At the optB86b-vdW level, Pt2Te3 [Pmmn] shows a total magnetic moment of 0.00 μB per formula unit.

At the WC level, tetragonal FeRh2Ge [#139] shows a total magnetic moment of 3.80 μB per formula unit.

According to r2SCAN+U, SrAmTiO4 [I4mm] has a total magnetic moment of 0.00 μB per formula unit.

At the PBE level, CrBr2 [P42/mnm] shows a total magnetic moment of 4.00 μB per formula unit.

At the RPBE level, orthorhombic MnFePd [#42] shows a total magnetic moment of 0.00 μB per formula unit.

According to r2SCAN, tetragonal Mg2Pd4AlSb [#123] has a total magnetic moment of 0.00 μB per formula unit.

At the r2SCAN level, tetragonal SrRu2Si2 [#139] shows a total magnetic moment of 0.00 μB per formula unit.

At the r2SCAN level, orthorhombic Pr2CuS [#63] (remark: 4f moments left out) shows a total magnetic moment of 0.00 μB per formula unit.

At the r2SCAN level, orthorhombic Mg2CrNO6 [#63] shows a total magnetic moment of 0.00 μB per formula unit.

At the r2SCAN+rVV10 level, TlPb2PuCl8 [Pmmm] shows a total magnetic moment of 5.00 μB per formula unit.

At the BLYP level, rhombohedral AgMnTe2 [#160] (remark: not the ground state) shows a total magnetic moment of 3.97 μB per formula unit.

At the r2SCAN level, hexagonal Pa3RhPt2P3 [#187] shows a total magnetic moment of 0.00 μB per formula unit.